Calculated properties

[TASK] Zn3CdS4 in I-42m, no. 121: calculated excess of the least direct gap over the band gap in TASK = 0.00 eV
[TASK] CuKO in I4/mmm, no. 139: calculated excess of the least direct gap over the band gap in TASK = 0.08 eV
[TASK] Ga2Cd3Si2As2P2S4 in P2, no. 3: calculated excess of the least direct gap over the band gap in TASK = 0.00 eV